Task: estimate the r2SCAN with HSE06 band edges result for the cadmium selenide (0001)–C49-TiSi2 interface (remark: this method failed a lab check: a barrier's change between two contacts on one III–V crystal; this method failed a lab check: a barrier's change between two nitrides or other such compounds on Si or Ge).
Answer: electron barrier -0.0950 eV and hole barrier 1.51 eV

Task: estimate the r2SCAN+rVV10 result for a-Ga2O3–SnO2–ZnO (24.2 mol% Ga2O3, 44.7 mol% SnO2, 31.1 mol% ZnO) (remark: a learned potential made the glass).
Answer: density 5.940 g/cm³, Young's modulus 119.063 GPa, mean coordination of the cations 5.017, mean bond length 1.991 Å and formation energy -1.823 eV/atom

Task: estimate the HSE06 hybrid DFT result for OsTiLi4O6 (C2).
Answer: calculated least direct gap 2.31 eV

Task: estimate the r2SCAN meta-GGA result for a (1 1 0)-oriented FeSi-type GaPt surface (Ga termination above GaPt).
Answer: work function 4.80 eV

Q: What does DFT-LDA give for VHfS2Se2 (P-3m1) (at the lattice parameters of HfTaS2Se2)?
A: The density of states within about 0.2 eV of the Fermi level is 0.379 states/eV per atom, the spin polarisation near the Fermi level is 15.34 % and the largest spin moment on one atom is 0.761 μB.

Task: estimate the r2SCAN+rVV10 with HSE06 band edges result for the Vac(Te) defect in ordered Cd0.25Zn0.75Te (P-43m).
Answer: transition level above valence band (+2/0) 0.73 eV, transition level below conduction band (+2/0) 1.31 eV, transition level above valence band (0/-2) 1.53 eV and transition level below conduction band (0/-2) 0.51 eV

Q: What does r2SCAN shifted to the HSE06 gap with spin–orbit coupling give for BiLaCaTe (R3m)?
A: The refractive index at 589 nm (across c) is 3.29 and the refractive index at 589 nm (along c) is 3.39.

Q: What does HSE06 hybrid DFT give for the Y(Si) defect in a-O45.45Si36.36N18.18 (site-to-site average) (remark: this method missed its lab check in oxides; a learned potential made the glass; HSE06 spreads holes too much in silica)?
A: The vertical level above valence band (charge 0 to -1) is 2.96 eV and the vertical level below conduction band (charge 0 to -1) is 2.61 eV.

Task: estimate the r2SCAN meta-GGA result for AlHf6N (R-3).
Answer: mean Bader charge (Hf) 0.50 e, mean Bader charge (Al) -0.91 e and mean Bader charge (N) -2.07 e

Task: estimate the r2SCAN meta-GGA result for Li12Na2KCsSi4O16 (I4/m).
Answer: energy above hull 0.0 meV/atom, cohesive energy 4.92 eV/atom and density 2.89 g/cm³

Q: What does r2SCAN meta-GGA give for Ag6MgCa5 (Immm)?
A: The field gradient Vzz (Mg) is 0.42 ×10²¹ V/m², the field gradient's asymmetry (Mg) is 0.50, the quadrupole coupling size (Mg) is 2.02 MHz and the highest NQR line (Mg) is 0.579 MHz.

Q: What does r2SCAN+rVV10 give for C19H12ClN3O (P-1)?
A: The mean electron effective mass is 6.20 electron masses.

Task: estimate the r2SCAN meta-GGA result for Ga3Zn3Hf (R-3m).
Answer: states at Fermi level with spin-orbit coupling 0.27 per eV per atom

Q: What does MACE-MPA-0 (machine-learned potential) give for GaAl2P2As (I4mm)?
A: The lowest optical phonon at the zone centre (negative if imaginary) is 59.95 cm⁻¹.

Task: estimate the GAM result for BiCa4Te2Br (I4/mmm) (remark: doubtful: it includes the strain energy of another functional's geometry).
Answer: formation energy -1.08 eV per atom

Q: What does r2SCAN meta-GGA give for Ti3SiC2 MAX phase?
A: The compliances at 0 K (S11 + S12) is 2.45 1/TPa, the compliances at 0 K (S13) is -0.67 1/TPa and the compliances at 0 K (S33) is 3.10 1/TPa.

Q: What does r2SCAN meta-GGA give for SiB2O5 (Pbam)?
A: The shear modulus is 190 GPa and the Young's modulus is 463 GPa.

Task: estimate the r2SCAN+rVV10 result for Zn(C2H5N5)(CO3) (Pna21).
Answer: net magnetic moment 0.00 μB per atom

Task: estimate the Eliashberg theory (on r2SCAN's linear response, with PBEsol's spin-orbit correction) result for SnLa2O (P4/nmm).
Answer: Sommerfeld coefficient γ in r2SCAN, with any correction for spin-orbit coupling 3.46 mJ/(mol K²), superconducting temperature by anisotropic Eliashberg theory in r2SCAN, with any correction for spin-orbit coupling 0.3 K, electron-phonon coupling λ in r2SCAN, with any correction for spin-orbit coupling 0.34, superconducting temperature by isotropic Eliashberg theory in r2SCAN, with any correction for spin-orbit coupling 0.0 K, product of λ and the phonons' mean square energy 159 meV² and logarithmic mean energy of the phonons that couple in r2SCAN, with any correction for spin-orbit coupling 15.2 meV

Task: estimate the r2SCAN+rVV10 result for YHo2Rb3Se6 (C2/m).
Answer: formation energy -2.04 eV per atom

Q: What does r2SCAN meta-GGA give for SnHfO4 (Cmmm)?
A: The lowest optical phonon at the zone centre (negative if imaginary) is 122.9 cm⁻¹, the mean lattice thermal conductivity at 300 K is 34.27 W/(m K) and the mean lattice thermal conductivity at 300 K with a single isotope of each element is 34.95 W/(m K).

Q: What does r2SCAN meta-GGA give for Ba3WN4 (Pnma)?
A: The distance to the next valence band is 0.00 eV.

Task: estimate the HSE06 hybrid DFT result for SnInAg2Sb2 (R3m).
Answer: bulk modulus 59 GPa

Q: What does revPBE give for Cr5Si3 (I4/mcm)?
A: The spin moment of Cr is 0.00 μB and the spin moment of Si is 0.00 μB.

Q: What does r2SCAN+U give for CaNi3P4O14 (P21/c) (for T = 300 K)?
A: The lattice thermal conductivity within one 100 nm grain (a) is 2.6 W/(m K), the lattice thermal conductivity within one 100 nm grain (b) is 2.5 W/(m K) and the lattice thermal conductivity within one 100 nm grain (c) is 2.6 W/(m K).

Q: What does HSE06+D3 give for PbH3Br (Cmc21) (remark: without LO-TO splitting)?
A: The highest zone-center phonon frequency is 1927 cm⁻¹.

Task: estimate the r2SCAN meta-GGA result for Sr4GeN4 (P21/c).
Answer: elastic constant (C44) 19.9 GPa, elastic constant (C55) 46.0 GPa, elastic constant (C66) 43.8 GPa, elastic constant (C15) 2.1 GPa, elastic constant (C25) 9.5 GPa and elastic constant (C35) 5.9 GPa

Task: estimate the r2SCAN meta-GGA result for Fe2Re3 (P4132).
Answer: plasma frequency 2.53 eV, rms Fermi velocity 2.01 ×10⁵ m/s, resistivity times mean free path 17.0 ×10⁻¹⁶ Ω m² and spin polarisation of current 35 %

Task: estimate the r2SCAN meta-GGA result for a (10-11)-oriented rhombohedral Ni3Se2 surface (NiSe termination above Ni).
Answer: tensile surface stress averaged over directions 1.2 N/m

Task: estimate the r2SCAN meta-GGA result for NiGd (Cmcm).
Answer: absorption of a small sphere in water (400 to 700 nm) 17 μm²/μm³ and absorption of a small sphere in water (700 to 1350 nm) 5.2 μm²/μm³

Task: estimate the r2SCAN+U result for CuAg7F12 (P-1).
Answer: formation energy -1.34 eV per atom

Q: What does DFT (PBEsol) give for TiTaN2 (P-3m1) (remark: without LO-TO splitting)?
A: The highest zone-center phonon frequency is 547 cm⁻¹.